Simulation summary

DFT-r2SCAN gives NaLiB2N2H10 in No. 2 an effective mass mn* for electrons 17° away from [110] of 0.82 m₀, an effective mass mn* for electrons 20° away from [1−11] of 2.1 m₀ and an effective mass mn* for electrons 2° away from [011] of 4.9 m₀. DFT-r2SCAN gives Te2O5 in P21 a me* (7° from [100]) of 0.56 m₀, an effective mass of electrons along the crystallographic b axis of 1.7 m₀ and a conduction-band effective mass at 7° from the normal to the (001) plane of 4.3 m₀. DFT-r2SCAN gives SrAg2Ta2O7 in Immm a conduction-band effective mass along c of 0.41 m₀, an effective mass of electrons along the crystallographic b axis of 0.71 m₀ and an electron effective mass along a of 0.78 m₀. DFT-r2SCAN predicts that K2NaSbF6 in No. 14 has a me* (19° from [100]) of 1.3 m₀, a conduction-band effective mass at 19° from the normal to the (001) plane of 1.6 m₀ and an effective mass of electrons along the crystallographic b axis of 1.6 m₀. r²SCAN+rVV10 gives C28H28Cl6Fe2N4O2S2 in No. 2 an effective mass mn* for electrons 7° away from [111] of 4.9 m₀ and an effective mass mn* for electrons 6° away from [11−1] of 27 m₀. r²SCAN+U predicts that Ca2Mo3O8 in No. 2 has an effective electron mass along a direction 5° from [010] of 8.5 m₀ and an effective mass mn* for electrons 23° away from [10−1] of 40 m₀. DFT-r2SCAN predicts that Rb3Zn2PdF9 in No. 164 has an in-plane electron effective mass m*ab of 2.6 m₀ and a conduction-band effective mass along c of 4.9 m₀. r²SCAN+rVV10 predicts that RbKPtS2 in No. 44 has an electron effective mass along a of 0.39 m₀, an effective mass of electrons along the crystallographic b axis of 0.80 m₀ and a conduction-band effective mass along c of 16 m₀. DFT-r2SCAN gives BaGe7P12 in No. 148 an in-plane electron effective mass m*ab of 1.0 m₀ and a conduction-band effective mass along c of 0.60 m₀. r²SCAN+rVV10 predicts that NaSr2AcS4 in No. 10 has an electron effective mass along [101] of 0.35 m₀, an effective mass of electrons along the crystallographic b axis of 0.35 m₀ and an electron effective mass along [10−1] of 2.9 m₀. r²SCAN+rVV10 predicts that C19H16N2 in No. 2 has a me* (3° from [100]) of 1.2 m₀, an electron effective mass m* along a direction tilted 20° from the reciprocal axis b* of 5.8 m₀ and a me* (20° from [001]) of 17 m₀. DFT-r2SCAN gives CsBa2IO6 in No. 148 an in-plane electron effective mass m*ab of 0.58 m₀ and a conduction-band effective mass along c of 0.77 m₀. DFT-r2SCAN predicts that Cs3Cd2PaO6 in No. 164 has an in-plane electron effective mass m*ab of 0.88 m₀ and a conduction-band effective mass along c of 2.0 m₀. r²SCAN+rVV10 predicts that MnIrO6 in No. 5 has an electron effective mass along a of 1.8 m₀ and an effective mass of electrons along the crystallographic b axis of 2.0 m₀. DFT-r2SCAN predicts that Rb2K3TcO6 in No. 12 has an effective mass mn* for electrons 2° away from [101] of 1.6 m₀, an effective mass of electrons along the crystallographic b axis of 2.4 m₀ and an effective mass mn* for electrons 2° away from [10−1] of 3.3 m₀. DFT-r2SCAN predicts that Na3Y3PdO8 in No. 166 has an in-plane electron effective mass m*ab of 1.0 m₀ and a conduction-band effective mass along c of 1.5 m₀. r²SCAN+rVV10 predicts that BaAgNbS4 in No. 11 has a conduction-band effective mass at 9° from the normal to the (001) plane of 2.2 m₀, an effective mass of electrons along the crystallographic b axis of 2.8 m₀ and a me* (9° from [100]) of 3.9 m₀. r²SCAN+rVV10 predicts that Ba5Bi2OTe in No. 123 has an in-plane electron effective mass m*ab of 0.20 m₀ and a conduction-band effective mass along c of 1.0 m₀. r²SCAN+rVV10 gives HgC3NH4Br2 in No. 2 a me* (21° from [100]) of 1.1 m₀, a me* (18° from [001]) of 2.6 m₀ and an electron effective mass m* along a direction tilted 16° from the reciprocal axis b* of 4.8 m₀. DFT-r2SCAN predicts that K3PuO4(OH)2·2H2O in No. 14 has an effective mass of electrons along the crystallographic b axis of 26 m₀ and a conduction-band effective mass along c of 32 m₀. r²SCAN+rVV10 predicts that C10H12CdN2O8S2 in No. 14 has a me* (9° from [001]) of 7.8 m₀, an electron eff. mass (9° off the (100) normal) of 19 m₀ and an effective mass of electrons along the crystallographic b axis of 19 m₀. r²SCAN+rVV10 gives vanadium pentoxide (V2O5) in No. 12 an effective mass of electrons along the crystallographic b axis of 1.3 m₀, an electron eff. mass (14° off the (100) normal) of 3.6 m₀ and a me* (14° from [001]) of 7.6 m₀. r²SCAN+U gives GaMoO3 in No. 15 an electron eff. mass (4° off the (100) normal) of 0.42 m₀, an effective mass of electrons along the crystallographic b axis of 0.45 m₀ and a me* (4° from [001]) of 0.47 m₀. r²SCAN+rVV10 predicts that Cs3VO3Se in No. 11 has an effective mass of electrons along the crystallographic b axis of 3.1 m₀, a me* (23° from [100]) of 3.4 m₀ and an effective mass mn* for electrons 5° away from [101] of 6.2 m₀.